Computed values

Compound	Symmetry	Method	Result
Cr3PdP4	Pm	r2SCAN meta-GGA	ρλ along the worst axis 26.8 ×10⁻¹⁶ Ω m²; degree of transport spin polarisation -15 %
Cs2ZrTe3	No. 14	r2SCAN meta-GGA	total magnetic moment per atom 0.00 Bohr magnetons per atom